Computed values

[r2SCAN with HSE06 band edges] PbAs₂O₆ (space group P-31m), Pb-site Tl, in the growth that favours it most: formation energy at the VBM for charge state +1 = -0.32 eV, formation energy at the VBM for charge state 0 = 0.69 eV, formation energy at the VBM for charge state -1 = 2.12 eV
[r2SCAN+SOC] enargite-type copper thiophosphate, electron carriers: maximum PF/τ at 300 K = 22 ×10¹⁰ W/(m K² s), maximum PF/τ at 600 K = 44 ×10¹⁰ W/(m K² s), maximum PF/τ at 900 K = 56 ×10¹⁰ W/(m K² s)
[HSE06+SOC] K₂PdH₄ (space group I4/mmm), electron carriers: maximum PF/τ at 300 K = 7.2 ×10¹⁰ W/(m K² s), maximum PF/τ at 600 K = 25 ×10¹⁰ W/(m K² s), maximum PF/τ at 900 K = 46 ×10¹⁰ W/(m K² s)
[PBE0] Ba₂MnTeO₆ (space group Fm-3m), +1.5% biaxial strain in the (001) plane, other dimensions held (remark: not the ground state): frequency of the lowest Γ-point optical mode (negative values denote imaginary frequencies) = 88.77 cm⁻¹
[DFT-r2SCAN] Nb₃V₈Pt (space group R3m): E_form = -0.13 eV atom⁻¹
[MACE-MPA-0 (machine-learned potential)] HfCu₄Al (space group F-43m): frequency of the lowest Γ-point optical mode (negative values denote imaginary frequencies) = 73.45 cm⁻¹
[HSE06+SOC] SrZn₂As₂ (space group P-3m1): intrinsic conductivity normalised by the relaxation time τ at 600 K = 0.00020 ×10¹⁸ per Ω m s, intrinsic conductivity normalised by the relaxation time τ at 900 K = 0.012 ×10¹⁸ per Ω m s
[DFT-PBEsol] Hf₄NiAl (space group I422): E_form = -0.26 eV atom⁻¹
[DFT-HSE06] Li3YBr6 (space group C2/c): calculated direct band gap = 5.39 eV, calculated band gap in the presence of spin-orbit coupling = 5.13 eV, calculated spin-orbit-corrected direct band-gap energy = 5.33 eV
[DFT-r2SCAN] RbBi₃O₄Cl₂ (space group Amm2): m*h,b = 1.8 m_e, hole mass parallel to the c-axis = 6.3 m_e, hole mass along the a-axis = 7.5 m_e
[r2SCAN+rVV10] aluminum tantalum zirconium silicon oxide glass (Ta/(Al+Ta+Zr+Si) = 0.37, Zr/(Al+Ta+Zr+Si) = 0.18, Si/(Al+Ta+Zr+Si) = 0.05) (remark: a learned potential made the glass): density = 5.67 g cm⁻³
[r2SCAN+rVV10] Sn₈Te₃S₁₂Cl₈ (space group P1), no spin: average volume per atom = 28.7 Å3/atom
[EAM (force field)] Co₂Cu₅Ni₅ (space group C2/m), -0.75% biaxial strain in the (001) plane: average volume per atom = 11.2 Å3/atom
[DFT-r2SCAN] Hf₂Ir₃Al (space group P6₃/mmc): volume-normalised absorption cross-section of a small spherical particle in water over 400–700 nm = 13 μm²/μm³, volume-normalised absorption cross-section of a small spherical particle in water over 700–1350 nm = 3.9 μm²/μm³
[r2SCAN+rVV10 with HSE06 band edges] CsBr(110) on top of Xe(110): hole barrier from CsBr into Xe = 2.02 eV, electron barrier from Xe into CsBr = 0.613 eV
[r2SCAN+rVV10] Y₆PtTe₃Se₂ (space group C2/m): n(Y 4d) per atom summed over filled states = 2.1, centroid of the occupied Y 4d PDOS (EF = 0) = -3.17 eV, n(Pt 5d) per atom summed over filled states = 8.9, centroid of the occupied Pt 5d PDOS (EF = 0) = -3.77 eV, n(Te 5s) per atom summed over filled states = 1.6, centroid of the occupied Te 5s PDOS (EF = 0) = -12.50 eV